Calculations on trigonal Tc2FeRbO8 (space group P-3m1) with HSE yield a magnitude of the largest Fe magnetic moment within atomic spheres of 3.56 μ_B and a magnitude of the largest Tc magnetic moment within atomic spheres of 0.22 μ_B. Calculations on Te vacancy in Ag2HgSnTe2S2 (space group C2) (in the growth that favours it most) with r2SCAN+rVV10 with HSE06 band edges (remark: further charges may be stable) yield a formation energy (E_F = E_g/2) of 1.11 eV. Calculations on triclinic Pt2Ni6Sb (space group P-1) with r²SCAN yield a J_s of 0.35 T and a P(E_F) of -56 %. With r²SCAN, we obtain for monoclinic Ni2U3P4 (space group C2/m) a V_zz(Ni) of 2.38 ×10²¹ V/m², an EFG asymmetry parameter η at the Ni site of 0.44, a magnitude of the Ni quadrupole coupling constant of 9.32 MHz and a Ni NQR frequency ν_NQR (highest line) of 4.81 MHz. Calculations on orthorhombic Na2H2P2O7 (space group Fddd) with r2SCAN shifted to the HSE06 gap yield a threshold energy for direct absorption of 1 per micrometer of 8.05 eV, a calculated onset–gap separation (E_onset − E_gap) of 0.85 eV, a threshold energy for direct absorption of 10 per micrometer of 8.93 eV, a direct-transition absorption coefficient α(589 nm) of 0.00 per μm and a limiting efficiency of a 0.5-micrometre-thick solar cell based on the direct absorption spectrum of 0.0 %. Calculations on CuMg2Se6 (space group Pbca) with r2SCAN+rVV10 yield a calculated E_g of 0.00 eV. With r²SCAN, we obtain for Ni51Cu30P19 glass (at.%) (remark: a learned potential made the glass) a mass density of 8.125 g/cm3, an average atomic coordination of 11.73, an average distance between bonded atoms of 2.485 Å and a formation energy E_f of -0.199 eV per atom. With r²SCAN, we obtain for hexagonal SnPt2Sc4 (space group P63/mmc) a L* value of 72, a CIE 1976 a* coordinate of -1, a b* (CIELAB color) of 9 and a CIELAB chroma C* of 9. Calculations on orthorhombic PdDyGe (space group Pmmn) with r²SCAN yield a PDOS(E_F) of dysprosium 5d orbitals per eV per atom of Dy of 0.36, a PDOS(E_F) of palladium 4d orbitals per eV per atom of Pd of 0.17, a PDOS(E_F) of germanium 4s orbitals per eV per atom of Ge of 0.014 and a PDOS(E_F) of germanium 4p orbitals per eV per atom of Ge of 0.31. With r²SCAN, we obtain for HfTi2Ni4Sb4 (space group I-42m) an atomic volume of 18.8 Å3/atom. Calculations on a neutral Cr vacancy in La3CrWO6S3 (space group P63/m) (Cr-rich) with r²SCAN yield an E_f of 4.60 eV. Calculations on monoclinic CdSrB2O5 (space group C2/c) (600 K) with r²SCAN yield an upper cut-off frequency enclosing 50% of the integrated spectral thermal conductivity κ(ω) for 100 nm grains of 49 1/cm and an upper cut-off frequency enclosing 90% of the integrated spectral thermal conductivity κ(ω) for 100 nm grains of 152 1/cm. Calculations on the (100) surface of YbCrO3 (space group Pnma) (ending in 2 O over Yb) with r²SCAN yield a calculated surface bandgap E_g of 0.10 eV. Calculations on monoclinic Ca2P2S6 (space group P21/c) with r²SCAN yield a Fröhlich α (electrons) of 2.93, an electron-polaron binding energy E_b of 94 meV, an effective mass of the electron polaron of 3.4 m_0 and a mean energy of the longitudinal polar phonons of 31 meV. Calculations on NbNiIn (space group F-43m) with r²SCAN yield a B/G of 2.02, a longitudinal speed of sound of 5.45 km s⁻¹, a shear wave velocity of 2.98 km s⁻¹, a mean sound velocity v_m of 3.32 km s⁻¹, a θ_D of 380 K and a minimum lattice contribution to the thermal conductivity of 0.94 W/(m K). Calculations on orthorhombic InS (space group Pnnm) (300 K) with r²SCAN yield a κ_L along a of 3.2 W/(m K), a lattice thermal conductivity along the b axis of 6.6 W/(m K) and a lattice thermal conductivity along the c axis of 9.4 W/(m K).